DFT results

Within PET-OMat-S (machine-learned potential), Ti3VO8 (C222) is found to have a volume of the unit cell (Z = 2) of 280.5 Å³.
Sb2Ge2Se5 (P-3m1) was studied in rVV10, where its volume of the unit cell (Z = 1) equals 236.1 Å³ and its volume per atom equals 26.23 Å³.
Within AM05, Sr2LaTaO6 (R-3) is found to have a cell volume (hexagonal axes, Z = 3) of 453.6 Å³.
Rb3Sc3TeSe5 (Cm) was studied in r2SCAN+D3(BJ)-ATM, where its volume of the unit cell (Z = 2) equals 677.4 Å³ and its volume per atom equals 28.23 Å³.